formula & symmetry & theory & result \\
\hline
GaRuMnTa & F$\bar{4}$3m, cubic & r²SCAN & interband imaginary permittivity ε″ at 0.5 eV 48; interband imaginary permittivity ε″ at 0.75 eV 41; interband imaginary permittivity ε″ at 1 eV 25; interband imaginary permittivity ε″ at 1.25 eV 19; interband imaginary permittivity ε″ at 1.5 eV 21; interband imaginary permittivity ε″ at 2 eV 21 \\
tau-Ni$_{21}$Hf$_{2}$B$_{6}$ & - & r²SCAN & interband imaginary permittivity ε″ at 0.5 eV 89; interband imaginary permittivity ε″ at 0.75 eV 75; interband imaginary permittivity ε″ at 1 eV 41; interband imaginary permittivity ε″ at 1.25 eV 24; interband imaginary permittivity ε″ at 1.5 eV 25; interband imaginary permittivity ε″ at 2 eV 20 \\
NpAs$_{2}$ & P4/nmm, tetragonal & r²SCAN & interband imaginary permittivity ε″ at 0.5 eV 47; interband imaginary permittivity ε″ at 0.75 eV 30; interband imaginary permittivity ε″ at 1 eV 32; interband imaginary permittivity ε″ at 1.25 eV 28; interband imaginary permittivity ε″ at 1.5 eV 17; interband imaginary permittivity ε″ at 2 eV 17 \\
Ga$_{5}$Cu$_{6}$Ca$_{3}$ & Immm, orthorhombic & r²SCAN & interband imaginary permittivity ε″ at 0.5 eV 107; interband imaginary permittivity ε″ at 0.75 eV 64; interband imaginary permittivity ε″ at 1 eV 44; interband imaginary permittivity ε″ at 1.25 eV 31; interband imaginary permittivity ε″ at 1.5 eV 20; interband imaginary permittivity ε″ at 2 eV 14 \\
Sn$_{2}$Ca$_{6}$NSe & Fm$\bar{3}$m, cubic & r²SCAN+rVV10 & interband imaginary permittivity ε″ at 0.5 eV 10; interband imaginary permittivity ε″ at 0.75 eV 4.4; interband imaginary permittivity ε″ at 1 eV 2.6; interband imaginary permittivity ε″ at 1.25 eV 1.3; interband imaginary permittivity ε″ at 1.5 eV 0.62; interband imaginary permittivity ε″ at 2 eV 4.6 \\
NbTa$_{2}$S$_{6}$ & C2/m, monoclinic & r²SCAN+rVV10 & interband imaginary permittivity ε″ at 3 eV 2.8; interband imaginary permittivity ε″ at 5 eV 7.6 \\
ZnRhLa$_{2}$ & P2$_{1}$/m, monoclinic & r²SCAN & interband imaginary permittivity ε″ at 3 eV 14; interband imaginary permittivity ε″ at 5 eV 6.5 \\
Mg$_{2}$Ho & P6$_{3}$/mmc, hexagonal & r²SCAN & interband imaginary permittivity ε″ at 3 eV 9.9; interband imaginary permittivity ε″ at 5 eV 5.2 \\
Ag$_{3}$Mg$_{2}$Sc$_{2}$ & R$\bar{3}$m, rhombohedral & r²SCAN & interband imaginary permittivity ε″ at 0.5 eV 78; interband imaginary permittivity ε″ at 0.75 eV 56; interband imaginary permittivity ε″ at 1 eV 46; interband imaginary permittivity ε″ at 1.25 eV 28; interband imaginary permittivity ε″ at 1.5 eV 17; interband imaginary permittivity ε″ at 2 eV 13 \\
Nb$_{14}$TiHf & Cmmm, orthorhombic & r²SCAN & interband imaginary permittivity ε″ at 3 eV 18; interband imaginary permittivity ε″ at 5 eV 17 \\
AgRhLa$_{2}$ & P2$_{1}$/m, monoclinic & r²SCAN & interband imaginary permittivity ε″ at 0.5 eV 82; interband imaginary permittivity ε″ at 0.75 eV 34; interband imaginary permittivity ε″ at 1 eV 21; interband imaginary permittivity ε″ at 1.25 eV 17; interband imaginary permittivity ε″ at 1.5 eV 19; interband imaginary permittivity ε″ at 2 eV 18 \\
ZnNi$_{4}$La$_{2}$Ge$_{3}$ & P$\bar{4}$m2, tetragonal & r²SCAN & interband imaginary permittivity ε″ at 3 eV 10; interband imaginary permittivity ε″ at 5 eV 7.8 \\
BiGaMg & Pnma, orthorhombic & r²SCAN+rVV10 & interband imaginary permittivity ε″ at 3 eV 23; interband imaginary permittivity ε″ at 5 eV 4.0 \\
Ni$_{2}$Fe$_{5}$ & I4/mmm, tetragonal & r²SCAN & interband imaginary permittivity ε″ at 3 eV 15; interband imaginary permittivity ε″ at 5 eV 6.1 \\
Al$_{4}$Ga$_{2}$Sc$_{3}$ & C2/m, monoclinic & r²SCAN & interband imaginary permittivity ε″ at 3 eV 19; interband imaginary permittivity ε″ at 5 eV 9.0 \\
Ni$_{2}$Ti$_{3}$Zr$_{2}$ & C2/m, monoclinic & r²SCAN & interband imaginary permittivity ε″ at 0.5 eV 73; interband imaginary permittivity ε″ at 0.75 eV 55; interband imaginary permittivity ε″ at 1 eV 42; interband imaginary permittivity ε″ at 1.25 eV 35; interband imaginary permittivity ε″ at 1.5 eV 32; interband imaginary permittivity ε″ at 2 eV 21 \\
Mg$_{3}$Sc & Fm$\bar{3}$m, cubic & r²SCAN & interband imaginary permittivity ε″ at 0.5 eV 13; interband imaginary permittivity ε″ at 0.75 eV 28; interband imaginary permittivity ε″ at 1 eV 58; interband imaginary permittivity ε″ at 1.25 eV 34; interband imaginary permittivity ε″ at 1.5 eV 24; interband imaginary permittivity ε″ at 2 eV 16 \\
LiPd3Al & Cmcm & r²SCAN & interband imaginary permittivity ε″ at 0.5 eV 27; interband imaginary permittivity ε″ at 0.75 eV 31; interband imaginary permittivity ε″ at 1 eV 31; interband imaginary permittivity ε″ at 1.25 eV 23; interband imaginary permittivity ε″ at 1.5 eV 18; interband imaginary permittivity ε″ at 2 eV 12 \\
FeMnV & P3m1, trigonal & r²SCAN & interband imaginary permittivity ε″ at 3 eV 22; interband imaginary permittivity ε″ at 5 eV 9.1 \\
Ni$_{3}$Fe & Pmmm, orthorhombic & r²SCAN & interband imaginary permittivity ε″ at 3 eV 14; interband imaginary permittivity ε″ at 5 eV 4.8 \\
AuAgTi$_{4}$ & P4/mmm, tetragonal & r²SCAN & interband imaginary permittivity ε″ at 3 eV 12; interband imaginary permittivity ε″ at 5 eV 6.4 \\
RhNi$_{2}$Co & I4/mmm, tetragonal & r²SCAN & interband imaginary permittivity ε″ at 0.5 eV 43; interband imaginary permittivity ε″ at 0.75 eV 40; interband imaginary permittivity ε″ at 1 eV 44; interband imaginary permittivity ε″ at 1.25 eV 45; interband imaginary permittivity ε″ at 1.5 eV 36; interband imaginary permittivity ε″ at 2 eV 30 \\
cubic erbium trihydride & - & r²SCAN & interband imaginary permittivity ε″ at 3 eV 11; interband imaginary permittivity ε″ at 5 eV 6.1 \\
Rh2PtInB & P4/mmm & r²SCAN & interband imaginary permittivity ε″ at 3 eV 9.0; interband imaginary permittivity ε″ at 5 eV 7.9 \\